compound & space group & theory & remark & result & observed \\
\hline
AgSeF5 & Pnma & r2SCAN+rVV10 & - & hull distance 0.0 meV atom⁻¹; cohesive energy 3.13 eV/atom; density 4.96 g/cm^3 & - \\
CaBe2As2 & P-3m1 & r2SCAN & - & hull distance 0.0 meV atom⁻¹; cohesive energy 3.84 eV/atom; density 3.92 g/cm^3 & - \\
MgBe2Se3 & Cc & r2SCAN & - & hull distance 51 meV atom⁻¹; cohesive energy 3.88 eV/atom; density 3.88 g/cm^3 & - \\
Ba6Ga2Sn & Immm & r2SCAN & - & hull distance 61 meV atom⁻¹; cohesive energy 2.77 eV/atom; density 4.54 g/cm^3; DFT+SOC formation energy -0.419 eV/atom & - \\
Na3Pu3TeS8 & R-3m & r2SCAN & - & hull distance 30 meV atom⁻¹; cohesive energy 4.13 eV/atom; density 5.23 g/cm^3; DFT+SOC formation energy -1.524 eV/atom & - \\
CsNdTe2 & R-3m & r2SCAN+rVV10 & 4f levels left out & hull distance 0.0 meV atom⁻¹; density 5.38 g/cm^3; DFT+SOC formation energy -1.673 eV/atom & - \\
SrY2Si3O10 & P-1 & r2SCAN & - & hull distance 0.0 meV atom⁻¹; cohesive energy 6.72 eV/atom; density 4.11 g/cm^3 & - \\
Ba3Sc4O9 & R-3 & r2SCAN & - & hull distance 0.0 meV atom⁻¹; cohesive energy 6.51 eV/atom; density 5.30 g/cm^3 & - \\
LuNb3(PO4)6 & R3 & r2SCAN & - & hull distance 0.0 meV atom⁻¹; cohesive energy 6.02 eV/atom; density 3.43 g/cm^3 & - \\
AuI3 & P-1 & r2SCAN+rVV10 & - & hull distance 7 meV atom⁻¹; cohesive energy 2.09 eV/atom; density 6.40 g/cm^3; DFT+SOC formation energy -0.036 eV/atom & - \\
NaLuRuH6 & F-43m & r2SCAN & - & hull distance 0.0 meV atom⁻¹; cohesive energy 3.42 eV/atom; density 6.21 g/cm^3 & - \\
C26H38CuN4O8 & P1 & r2SCAN+rVV10 & - & hull distance 153 meV atom⁻¹; cohesive energy 4.66 eV/atom; density 1.46 g/cm^3 & - \\
FeTi3Sn2(PO4)6 & P1 & r2SCAN+U & - & hull distance 5 meV atom⁻¹; density 3.54 g/cm^3; DFT+SOC formation energy -2.576 eV/atom & - \\
TlGeSbO6 & P-31c & r2SCAN & - & hull distance 0.0 meV atom⁻¹; cohesive energy 4.28 eV/atom; density 7.67 g/cm^3; DFT+SOC formation energy -1.419 eV/atom & - \\
Tl2SrNb2O7 & C2/m & r2SCAN+rVV10 & - & hull distance 0.0 meV atom⁻¹; cohesive energy 5.92 eV/atom; density 7.39 g/cm^3; DFT+SOC formation energy -2.551 eV/atom & - \\
Ba2BiScS5 & Cmc21 & r2SCAN+rVV10 & - & hull distance 98 meV atom⁻¹; cohesive energy 4.75 eV/atom; density 4.79 g/cm^3; DFT+SOC formation energy -1.765 eV/atom & - \\
KErSnI6 & P312 & r2SCAN+rVV10 & 4f levels left out & hull distance 19 meV atom⁻¹; density 4.56 g/cm^3; DFT+SOC formation energy -1.226 eV/atom & - \\
C15H12S8 & P21/c & r2SCAN+rVV10 & - & hull distance 180 meV atom⁻¹; cohesive energy 4.74 eV/atom; density 1.68 g/cm^3 & - \\
Y3AgSiSe7 & P63 & r2SCAN & - & hull distance 27 meV atom⁻¹; cohesive energy 4.63 eV/atom; density 5.59 g/cm^3 & - \\
GdTeBr & Pmmn & r2SCAN+rVV10 & - & hull distance 30 meV atom⁻¹; cohesive energy 4.59 eV/atom; density 5.70 g/cm^3; DFT+SOC formation energy -1.821 eV/atom & - \\
BaPb5Te6 & C2/m & r2SCAN+rVV10 & - & hull distance 18 meV atom⁻¹; cohesive energy 3.47 eV/atom; density 7.52 g/cm^3; DFT+SOC formation energy -0.663 eV/atom & - \\
Sr2YInTe5 & Cmc21 & r2SCAN+rVV10 & - & hull distance 12 meV atom⁻¹; cohesive energy 4.09 eV/atom; density 5.53 g/cm^3; DFT+SOC formation energy -1.479 eV/atom & - \\
V2O3F3 & P1 & r2SCAN+U & - & hull distance 14 meV atom⁻¹; density 3.49 g/cm^3 & - \\
Ca3Al2N4 & Pnnm & r2SCAN & - & hull distance 33 meV atom⁻¹; cohesive energy 4.93 eV/atom; density 3.14 g/cm^3 & Ca3Al2N4 (monoclinic, first polymorph): density 3.097 g/cm³ (single crystal, calculated from X-ray cell) \\
Cs2HgCd2Se4 & C2/m & r2SCAN+rVV10 & - & hull distance 45 meV atom⁻¹; cohesive energy 2.66 eV/atom; density 5.94 g/cm^3; DFT+SOC formation energy -0.906 eV/atom & - \\
Li5CrBr4Cl4 & Cmmm & r2SCAN+U & - & hull distance 12 meV atom⁻¹; density 3.12 g/cm^3 & - \\
LiScSi2O6 clinopyroxene & C2/c & r2SCAN & - & hull distance 0.0 meV atom⁻¹; cohesive energy 6.37 eV/atom; density 3.07 g/cm^3 & - \\
RbNa2AlF6 & P21/c & r2SCAN & - & hull distance 70 meV atom⁻¹; cohesive energy 4.54 eV/atom; density 3.26 g/cm^3 & - \\
CaSO4·2H2O & C2/c & r2SCAN+rVV10 & - & hull distance 2 meV atom⁻¹; cohesive energy 4.40 eV/atom; density 2.39 g/cm^3 & density 2.3 g/cm³ (alabaster, massive) \\
C24H16Cd2N14O6 & P-1 & r2SCAN+rVV10 & - & hull distance 384 meV atom⁻¹; cohesive energy 5.00 eV/atom; density 2.09 g/cm^3 & - \\
La2TiS5 & Pnma & r2SCAN & - & hull distance 17 meV atom⁻¹; cohesive energy 5.53 eV/atom; density 4.77 g/cm^3 & - \\
PbCe2Br8 & C2/m & r2SCAN+rVV10 & - & hull distance 39 meV atom⁻¹; cohesive energy 3.99 eV/atom; density 5.26 g/cm^3; DFT+SOC formation energy -1.808 eV/atom & - \\